Simulation summary

* triclinic BaCaLaSbO6 (space group P-1): r²SCAN mh at 6° to the (001) plane normal 1.8 mₑ, hole effective mass along a direction 7° from [1−10] 3.3 mₑ, hole effective mass along a direction 4° from [110] 20 mₑ
* monoclinic Mn2(TeO3)Br2 (space group P2_1/m): r²SCAN+U+rVV10 effective mass of holes in the b direction 1.5 mₑ, hole effective mass along a direction 10° from [101] 4.9 mₑ, hole effective mass along a direction 15° from [10−1] 13 mₑ